Calculated properties

Task: estimate the r2SCAN meta-GGA result for Ni$_2$PtAg$_3$Bi$_6$ (#148) ((0001) biaxial strain, ε = -1%) (remark: without LO-TO splitting).
Answer: ω$_{max}$(Γ) 165 1/cm

Q: What does HSE06 hybrid DFT give for ScAgCuSi (#216)?
A: The min. optical phonon freq. at Γ (imag. as negative) is 113.5 1/cm.

Q: What does r2SCAN+rVV10 give for HgBHS (#160)?
A: The N(E$_F$) including spin-orbit coupling is 0.02 per eV per atom.

Q: What does DFT (PBEsol) give for a boron-for-silicon substitution in SiWO$_5$ (#15) (site fraction 1/4)?
A: The net spin magnetic moment per cell is 0.995 μB and the maximum local spin moment is 0.097 μB.

Task: estimate the r2SCAN meta-GGA result for HfMoAl (#63).
Answer: density 9.51 g/cm^3, energy above the lowest-energy combination of other phases 7 meV atom⁻¹, atomization energy per atom 5.55 eV/atom and N(E$_F$) 0.61 per eV per atom

Q: What does HSE06 with spin–orbit coupling give for mobile electrons in antifluorite sodium telluride?
A: The thermopower at room temperature for a doping level of 1e+18 cm⁻³ is -306 uV/K, the thermopower at room temperature for a doping level of 1e+19 cm⁻³ is -130 uV/K and the thermopower at room temperature for a doping level of 1e+20 cm⁻³ is -34 uV/K.

Q: What does DFT (PBEsol) give for mercury(II) molybdate (#13)?
A: The imaginary refractive index (193 nm) is 1.086 and the n$_∞$ (orientational average) is 2.642.

Task: estimate the r2SCAN+rVV10 result for the (100) face of LiAgHg$_2$CdTe$_4$ (#111).
Answer: surface energy γ 0.4 J/m2

Task: estimate the HSE06 with spin–orbit coupling result for holes in Mg6CdZnO8 (P4/mmm).
Answer: (PF/τ)_max (300 K) 6.9 ×10¹⁰ W/(m K² s), (PF/τ)_max (600 K) 13 ×10¹⁰ W/(m K² s) and (PF/τ)_max (900 K) 20 ×10¹⁰ W/(m K² s)

Q: What does r2SCAN+rVV10 give for AgSnAsTe$_3$ (#11)?
A: The average Bader volume of Ag is 20.0 Å3, the average Bader volume of Sn is 25.8 Å3, the average Bader volume of As is 21.5 Å3 and the average Bader volume of Te is 34.1 Å3.

Task: estimate the r2SCAN+rVV10 result for C$_8$H$_8$N$_8$O$_7$ (#2).
Answer: formation energy relative to the convex hull 524 meV atom⁻¹, atomization energy per atom 4.61 eV/atom and density 1.82 g/cm^3

Q: What does r2SCAN meta-GGA give for HfAs2 (P4/nmm)?
A: The L* is 78, the a* value is -3, the CIELAB b* is 1 and the C* is 3.

Task: estimate the r2SCAN meta-GGA result for Pt_Ti at the Ti$_3$SiC$_2$(0001)/4H-SiC(0001) interface (at a coverage of 3.05 × 10¹⁴ atoms cm⁻²) (remark: the cell has a built-in field; an idealized interface; this method failed its lab check on Si and Ge).
Answer: electron Schottky barrier height 0.59 eV and hole Schottky barrier height 2.01 eV

Q: What does r2SCAN+rVV10 give for Au$_2$RuSe$_3$ (#2)?
A: The formation energy from the elements is -0.2 eV/atom.

Task: estimate the r2SCAN with HSE06 band edges result for a zirconium-for-lanthanum substitution in Ca$_2$LaNbO$_6$ (#146) (remark: further charges may be stable).
Answer: number of unpaired electrons in the +1 charge state 0.00 and number of unpaired electrons in the 0 charge state 1

Task: estimate the PBEsol+D3(BJ) result for the (100) face of In$_5$GaSb$_6$ (#5) (t$_{film}$ = 13.7 Å) (remark: doubtful: it includes the strain energy of another functional's geometry).
Answer: surface energy γ 0.7 J/m2